MgV3O8 in Cm; r²SCAN+U; first-neighbor distance r(V–O) 1.61 angstrom; first-neighbor distance r(Mg–O) 1.96 angstrom
Hf6CrSn2 in P-62m; r2SCAN meta-GGA; elastic constant C11 173 GPa; elastic constant C12 68.9 GPa; elastic constant C13 109 GPa; elastic constant C33 110 GPa; elastic constant C44 81.7 GPa
Ga5AsSb4 in Cm, at the lattice parameters of In5AsSb4; PET-MAD-S 1.6+D3(BJ) (machine-learned potential) (remark: without LO-TO splitting); highest Γ-point phonon frequency 194 cm⁻¹
MgHfIrRh in F-43m; DFT-LDA (remark: without LO-TO splitting); highest Γ-point phonon frequency 312 cm⁻¹